| Crystal | Symmetry | Functional | Result |
|---|---|---|---|
| MoNi₄Pt₃ intermetallic | Immm | r2SCAN | magnetic ordering temperature in the mean-field approximation 351 K; TCW 351 K |
| calcium aluminum titanium oxide (Ca₃Al₂TiO₈) | P2₁ | r2SCAN | me* 2.10 m_0 |